DFT results

crystal & space group & theory & result \\
\hline
CoFeF4 & Pnc2 & r2SCAN+U & largest spin moment within a sphere 3.47 μB; mean spin splitting in the top 1 eV of filled states 0.014 eV; mean spin splitting in the bottom 1 eV of empty states 0.010 eV; best other order less best altermagnet 4.2 meV per magnetic atom \\
CuCrSnTe4 & Imma & r2SCAN+rVV10 & largest spin moment within a sphere 3.13 μB; best other order less best altermagnet -31 meV per magnetic atom \\
hexagonal SnCo$_3$La$_3$ & P6$_3$/m & r²SCAN & largest spin moment within a sphere 1.61 μB \\
tetragonal Au$_5$Cu$_4$Fe & P4/mmm & r²SCAN & largest spin moment within a sphere 3.25 μB \\
tetragonal In$_4$Rh$_5$V & P4/mmm & r²SCAN & largest spin moment within a sphere 1.25 μB \\
monoclinic AgMnS$_2$O$_8$ & C2/m & r2SCAN+U & largest spin moment within a sphere 3.41 μB \\
BaIrO3 & Cmcm & r²SCAN & largest spin moment within a sphere 0.37 μB; best other order less best altermagnet -14 meV per magnetic atom \\
tetragonal AuBaF$_4$ & I4/mcm & r²SCAN & largest spin moment within a sphere 0.58 μB; best other order less best altermagnet -2.7 meV per magnetic atom \\